First-principles data

Within GAM, Ba2SnO4 (dibarium stannate) in Ama2, No. 40 is found to have an electron effective mass of 0.41 m_0.
Within r2SCAN+rVV10, AuMgNaTe2 in P2/c, No. 13 is found to have an electron effective mass of 0.55 m_0.
Within DFT-HSE06, Ta2MoO8 in Cmm2 (remark: doubtful) is found to have an electron effective mass of 2.22 m_0.
SnNaKS3 in Cmcm, No. 63 was studied in r2SCAN+rVV10, where its electron effective mass equals 0.40 m_0.